DFT results

According to r2SCAN, the magnesium zinc selenide MgZn₃Se₄ [P4̄3m, cubic] has a temperature coefficient of the band gap at 300 K of -0.50 meV/K, a zero-point renormalization of the band gap of -97 meV, a band gap renormalization at 300 K of -201 meV, an E_g(300 K) − E_g(0 K) of -104 meV and an average electronic dielectric constant of 5.80.
At the r2SCAN level, Ge1 Mg2 P4 Sn1 [I4̄, tetragonal] shows an electron-phonon contribution to the band gap temperature coefficient at 300 K (fixed lattice) of -0.48 meV/K, an electron-phonon zero-point renormalization of the band gap (fixed lattice) of -97 meV and a fixed-lattice el-ph ΔE_g(300 K) including ZPR of -191 meV.
According to r2SCAN, the yttrium aluminum nitride YAl₃N₄ [Cm, monoclinic] has an implicit (volume expansion) part of the temperature derivative of the energy gap at 300 K of -0.05 meV/K, a lattice expansion contribution to the zero-point renormalization of the band gap of -39 meV and a thermal expansion contribution to the band gap renormalization at 300 K (including zero-point expansion) of -44 meV.
At the r2SCAN level, chalcopyrite-type ZnGeP₂ shows a temperature coefficient of the band gap at 300 K of -0.30 meV/K, a zero-point renormalization of the band gap of -61 meV, a band gap renormalization at 300 K of -119 meV, an E_g(300 K) − E_g(0 K) of -58 meV and an average electronic dielectric constant of 10.60. As measured, it has an electronic permittivity of 10.07 (chalcopyrite).